r²SCAN run on tetragonal magnesium palladium telluride (Mg2Pd9Te) [No. 123] finished: V_zz(Mg) = 0.13 ×10²¹ V/m², Mg quadrupolar asymmetry parameter η_Q = 0.00, Mg NQCC (absolute value) = 0.639 MHz, highest nuclear quadrupole resonance frequency of magnesium = 0.192 MHz, V_zz(Te) = 7.56 ×10²¹ V/m², Te quadrupolar asymmetry parameter η_Q = 0.00
r²SCAN run on hexagonal intermetallic Ti4In3 [No. 191] finished: V_zz(In) = -11.9 ×10²¹ V/m², In quadrupolar asymmetry parameter η_Q = 0.47, In NQCC (absolute value) = 222 MHz, highest nuclear quadrupole resonance frequency of indium = 36.3 MHz
r²SCAN run on CePdZn [Pnma] finished: V_zz(Pd) = 14.3 ×10²¹ V/m², Pd quadrupolar asymmetry parameter η_Q = 0.30, Pd NQCC (absolute value) = 229 MHz, highest nuclear quadrupole resonance frequency of palladium = 67.5 MHz, V_zz(Zn) = 2.45 ×10²¹ V/m², Zn quadrupolar asymmetry parameter η_Q = 0.60
r²SCAN run on monoclinic strontium chromium thorium nitride (SrCrThN4) [No. 11] finished: V_zz(Sr) = 4.52 ×10²¹ V/m², Sr quadrupolar asymmetry parameter η_Q = 0.77, Sr NQCC (absolute value) = 33.3 MHz, highest nuclear quadrupole resonance frequency of strontium = 5.28 MHz, V_zz(Cr) = -4.93 ×10²¹ V/m², Cr quadrupolar asymmetry parameter η_Q = 0.10
r2SCAN+U run on trigonal potassium strontium plutonium bromide (KSrPuBr6) [No. 163] finished: V_zz(K) = 0.165 ×10²¹ V/m², K quadrupolar asymmetry parameter η_Q = 0.42, K NQCC (absolute value) = 0.241 MHz, highest nuclear quadrupole resonance frequency of potassium = 0.124 MHz, V_zz(Sr) = 1.59 ×10²¹ V/m², Sr quadrupolar asymmetry parameter η_Q = 0.09
r²SCAN run on rhombohedral Rb3ScO6H6 [No. 167] finished: V_zz(H) = 4.66 ×10²¹ V/m², H quadrupolar asymmetry parameter η_Q = 0.01, H NQCC (absolute value) = 0.322 MHz, highest nuclear quadrupole resonance frequency of hydrogen = 0.242 MHz
r2SCAN+U run on Mg30CoHfO32 [P4/mmm] finished: V_zz(Co) = 1.01 ×10²¹ V/m², Co quadrupolar asymmetry parameter η_Q = 0.05, Co NQCC (absolute value) = 10.3 MHz, highest nuclear quadrupole resonance frequency of cobalt = 2.21 MHz, V_zz(Hf) = -4.44 ×10²¹ V/m², Hf quadrupolar asymmetry parameter η_Q = 0.76
r²SCAN run on monoclinic Cm(OH)2Br [No. 11] finished: V_zz(Br) = 7.97 ×10²¹ V/m², Br quadrupolar asymmetry parameter η_Q = 0.63, Br NQCC (absolute value) = 59.5 MHz, highest nuclear quadrupole resonance frequency of bromine = 31.6 MHz
r²SCAN run on orthorhombic barium strontium silver germanide (BaSrAgGe3) [No. 69] finished: V_zz(Ba) = 2.89 ×10²¹ V/m², Ba quadrupolar asymmetry parameter η_Q = 0.18, Ba NQCC (absolute value) = 16.5 MHz, highest nuclear quadrupole resonance frequency of barium = 8.28 MHz, V_zz(Sr) = 0.65 ×10²¹ V/m², Sr quadrupolar asymmetry parameter η_Q = 0.38
r²SCAN run on tetragonal intermetallic RuAgSn4 [No. 140] finished: V_zz(Sn) = 11.8 ×10²¹ V/m², Sn quadrupolar asymmetry parameter η_Q = 0.64
r²SCAN run on monoclinic intermetallic ZrPt2Cu2 [No. 12] finished: V_zz(Zr) = 8.52 ×10²¹ V/m², Zr quadrupolar asymmetry parameter η_Q = 0.06, Zr NQCC (absolute value) = 36.2 MHz, highest nuclear quadrupole resonance frequency of zirconium = 10.9 MHz, V_zz(Cu) = 0.83 ×10²¹ V/m², Cu quadrupolar asymmetry parameter η_Q = 0.79
r²SCAN run on orthorhombic intermetallic MgRh2Al10 [No. 63] finished: V_zz(Mg) = -0.65 ×10²¹ V/m², Mg quadrupolar asymmetry parameter η_Q = 0.47, Mg NQCC (absolute value) = 3.12 MHz, highest nuclear quadrupole resonance frequency of magnesium = 0.901 MHz, V_zz(Rh) = 1.58 ×10²¹ V/m², Rh quadrupolar asymmetry parameter η_Q = 0.07
r²SCAN run on orthorhombic CrAuGeS3 [No. 63] finished: V_zz(Cr) = 5.07 ×10²¹ V/m², Cr quadrupolar asymmetry parameter η_Q = 0.24, Cr NQCC (absolute value) = 18.4 MHz, highest nuclear quadrupole resonance frequency of chromium = 9.28 MHz, V_zz(Ge) = -7.76 ×10²¹ V/m², Ge quadrupolar asymmetry parameter η_Q = 0.95
r2SCAN+rVV10 run on monoclinic intermetallic RhBi2 [No. 12] finished: V_zz(Rh) = -4.58 ×10²¹ V/m², Rh quadrupolar asymmetry parameter η_Q = 0.70
r2SCAN+rVV10 run on monoclinic AlSr2SiP [No. 11] finished: V_zz(Al) = 5.07 ×10²¹ V/m², Al quadrupolar asymmetry parameter η_Q = 0.24, Al NQCC (absolute value) = 18.0 MHz, highest nuclear quadrupole resonance frequency of aluminum = 5.33 MHz, V_zz(Si) = 1.37 ×10²¹ V/m², Si quadrupolar asymmetry parameter η_Q = 0.28
r²SCAN run on orthorhombic intermetallic Pd5Cu2Au [No. 71] finished: V_zz(Cu) = -1.69 ×10²¹ V/m², Cu quadrupolar asymmetry parameter η_Q = 0.66, Cu NQCC (absolute value) = 9.01 MHz, highest nuclear quadrupole resonance frequency of copper = 4.82 MHz
r2SCAN+rVV10 run on orthorhombic Sr5Si2I2 [No. 64] finished: V_zz(Si) = -2.08 ×10²¹ V/m², Si quadrupolar asymmetry parameter η_Q = 0.89, V_zz(I) = -5.14 ×10²¹ V/m², I quadrupolar asymmetry parameter η_Q = 0.59, I NQCC (absolute value) = 85.5 MHz, highest nuclear quadrupole resonance frequency of iodine = 24.2 MHz
r2SCAN+rVV10 run on rhombohedral potassium scandium neptunium sulfide (K3Sc3NpS8) [No. 166] finished: V_zz(K) = -2.22 ×10²¹ V/m², K quadrupolar asymmetry parameter η_Q = 0.62, K NQCC (absolute value) = 3.24 MHz, highest nuclear quadrupole resonance frequency of potassium = 1.72 MHz, V_zz(Sc) = 0.43 ×10²¹ V/m², Sc quadrupolar asymmetry parameter η_Q = 0.74
r2SCAN+U run on rhombohedral strontium calcium cobalt oxide (Sr3CaCoO6) [No. 167] finished: V_zz(O) = 10.4 ×10²¹ V/m², O quadrupolar asymmetry parameter η_Q = 0.11, O NQCC (absolute value) = 6.43 MHz, highest nuclear quadrupole resonance frequency of oxygen = 1.92 MHz
r²SCAN run on triclinic La3BO3S3 [No. 2] finished: V_zz(B) = 2.68 ×10²¹ V/m², B quadrupolar asymmetry parameter η_Q = 0.02, B NQCC (absolute value) = 2.63 MHz, highest nuclear quadrupole resonance frequency of boron = 1.31 MHz
r²SCAN run on tetragonal intermetallic La5CuZn4 [No. 123] finished: V_zz(Cu) = -0.36 ×10²¹ V/m², Cu quadrupolar asymmetry parameter η_Q = 0.00, Cu NQCC (absolute value) = 1.93 MHz, highest nuclear quadrupole resonance frequency of copper = 0.966 MHz
r²SCAN run on Ga2Ca3Si3O12 garnet finished: V_zz(Ca) = -3.49 ×10²¹ V/m², Ca quadrupolar asymmetry parameter η_Q = 0.19, Ca NQCC (absolute value) = 3.45 MHz, highest nuclear quadrupole resonance frequency of calcium = 0.736 MHz, V_zz(Ga) = 2.64 ×10²¹ V/m², Ga quadrupolar asymmetry parameter η_Q = 0.00
r2SCAN+rVV10 run on Rb2OsBr6 [I4/mmm] finished: V_zz(Rb) = -0.91 ×10²¹ V/m², Rb quadrupolar asymmetry parameter η_Q = 0.00, Rb NQCC (absolute value) = 2.92 MHz, highest nuclear quadrupole resonance frequency of rubidium = 1.46 MHz
r²SCAN run on monoclinic SnY6P2Se3 [No. 12] finished: V_zz(Sn) = 1.91 ×10²¹ V/m², Sn quadrupolar asymmetry parameter η_Q = 0.66, V_zz(P) = 0.59 ×10²¹ V/m², P quadrupolar asymmetry parameter η_Q = 0.88
r²SCAN run on monoclinic sodium titanium vanadium oxide (NaTiVO5) [No. 15] finished: V_zz(Na) = 1.14 ×10²¹ V/m², Na quadrupolar asymmetry parameter η_Q = 0.65, Na NQCC (absolute value) = 2.87 MHz, highest nuclear quadrupole resonance frequency of sodium = 1.53 MHz, V_zz(Ti) = -10.9 ×10²¹ V/m², Ti quadrupolar asymmetry parameter η_Q = 0.14
r²SCAN run on hexagonal intermetallic LaMgCu2 [No. 194] finished: V_zz(La) = -3.08 ×10²¹ V/m², La quadrupolar asymmetry parameter η_Q = 0.00, La NQCC (absolute value) = 15.4 MHz, highest nuclear quadrupole resonance frequency of lanthanum = 3.29 MHz, V_zz(Mg) = 2.70 ×10²¹ V/m², Mg quadrupolar asymmetry parameter η_Q = 0.00
r²SCAN run on rhombohedral FrBO2 [No. 167] finished: V_zz(Fr) = -15.2 ×10²¹ V/m², Fr quadrupolar asymmetry parameter η_Q = 0.27, V_zz(B) = 2.45 ×10²¹ V/m², B quadrupolar asymmetry parameter η_Q = 0.75, B NQCC (absolute value) = 2.40 MHz, highest nuclear quadrupole resonance frequency of boron = 1.31 MHz
r²SCAN run on Cs2RbK2ReO6 [C2/m] finished: V_zz(Re) = 2.76 ×10²¹ V/m², Re quadrupolar asymmetry parameter η_Q = 0.01, Re NQCC (absolute value) = 130 MHz, highest nuclear quadrupole resonance frequency of rhenium = 38.9 MHz
r2SCAN+rVV10 run on monoclinic yttrium indium gallium sulfide (YIn2GaS6) [No. 15] finished: V_zz(Ga) = -5.59 ×10²¹ V/m², Ga quadrupolar asymmetry parameter η_Q = 0.45, Ga NQCC (absolute value) = 23.1 MHz, highest nuclear quadrupole resonance frequency of gallium = 11.9 MHz
r²SCAN run on tetragonal hafnium manganese antimonide (Hf5MnSb2) [No. 140] finished: V_zz(Mn) = -0.10 ×10²¹ V/m², Mn quadrupolar asymmetry parameter η_Q = 0.00, Mn NQCC (absolute value) = 0.786 MHz, highest nuclear quadrupole resonance frequency of manganese = 0.236 MHz, V_zz(Sb) = 14.4 ×10²¹ V/m², Sb quadrupolar asymmetry parameter η_Q = 0.82
r2SCAN+rVV10 run on LiTl2GdCl6 [P-1] finished: V_zz(Li) = 0.035 ×10²¹ V/m², Li quadrupolar asymmetry parameter η_Q = 0.04, Li NQCC (absolute value) = 0.034 MHz, highest nuclear quadrupole resonance frequency of lithium = 0.017 MHz, V_zz(Tl) = -6.29 ×10²¹ V/m², Tl quadrupolar asymmetry parameter η_Q = 0.03
r2SCAN+rVV10 run on triclinic C20H14N2 [No. 2] finished: V_zz(N) = -9.38 ×10²¹ V/m², N quadrupolar asymmetry parameter η_Q = 0.31, N NQCC (absolute value) = 4.64 MHz, highest nuclear quadrupole resonance frequency of nitrogen = 3.83 MHz